r2SCAN+rVV10 run on AsGdI₂Y [P3m1] finished: average volume per atom = 32.0 Å³ per atom
HSE06 hybrid DFT run on Br₂CuFeI₂ [P1], -2% biaxial strain in the (010) plane finished: average volume per atom = 35.9 Å³ per atom
HSE06 hybrid DFT run on AuHfNbTa [F4̄3m] finished: average volume per atom = 18.3 Å³ per atom
DFT-LDA run on Co₃MnSe₄ [P4̄3m] (remark: doubtful) finished: average volume per atom = 17.2 Å³ per atom